* calcium indium tin oxide (CaIn2SnO6) (space group R3, rhombohedral), +1.5% biaxial strain in the (10-10) plane, other dimensions held: DFT-r2SCAN mean NN distance 2.127 Å, shortest In–neighbor distance in the first coordination shell 2.124 Å, largest In–ligand distance in the first coordination shell 2.314 Å
* lithium magnesium mercury antimonide (LiMgHgSb) (space group F-43m, cubic), on the lattice of LiMgHgBi: DFT-HSE06 mean NN distance 3.096 Å, mean Sb-site bond distance (CN = 8) 3.096 Å
* Ti2W7 intermetallic (space group P-3m1, trigonal), +3.6% uniaxial strain along [1-100], other dimensions held: DFT-r2SCAN mean NN distance 2.692 Å, shortest Ti–neighbor distance in the first coordination shell 2.730 Å, largest Ti–ligand distance in the first coordination shell 3.236 Å
* Sc2O2S (space group P-3m1, trigonal), -4.5% uniaxial strain along [0001], other dimensions held: DFT-r2SCAN mean NN distance 2.198 Å, shortest Sc–neighbor distance in the first coordination shell 2.083 Å, largest Sc–ligand distance in the first coordination shell 2.105 Å